DFT results

crystal & symmetry & functional & remark & result \\
\hline
Mo15V & Cmmm & r²SCAN & - & volume of the conventional unit cell 495.4 Å³; number of atoms in the cell 32 \\
Ti & Fm-3m & r²SCAN & - & volume of the conventional unit cell (4 atoms) 69.48 Å³; volume per atom 17.37 Å³ \\
GeSnSTe & Cm & PET-OMAD-S (machine-learned potential) & - & volume of the conventional unit cell 399.1 Å³; number of formula units Z 4 \\
Cu5SbTe2 & I4/mmm & rVV10 & - & volume of the conventional unit cell (Z = 2) 313.9 Å³ \\
Ni8Fe & C2/m & r²SCAN & - & volume of the conventional unit cell 191.7 Å³; number of atoms in the cell 18 \\
C2H6Hg2O6S2 & C2/c & r2SCAN+D3(BJ) & - & volume of the conventional unit cell 888.2 Å³; number of atoms in the cell 72; volume per atom 12.34 Å³ \\
austenite (iron) & - & r²SCAN & doubtful & volume of the conventional unit cell 48.48 Å³; number of atoms in the cell 4 \\
InLuI6 & C2 & r2SCAN+rVV10 & - & volume of the conventional unit cell 642.4 Å³; number of formula units Z 2 \\
Ni2RuW & I4/mmm & HISS & - & volume of the conventional unit cell 97.44 Å³; number of formula units Z 2; volume per atom 12.18 Å³ \\
IrWO4 & P-421m & GGA-PBE & - & volume of the conventional unit cell (Z = 2) 136.4 Å³; volume per atom 11.37 Å³ \\
Ni2CoMo & P4/mmm & MACE-MPA-0 (machine-learned potential) & - & volume of the conventional unit cell 47.20 Å³; number of atoms in the cell 4 \\
InSbCl6 & P312 & HSE06+D3 & - & volume of the conventional unit cell (Z = 1) 236.7 Å³ \\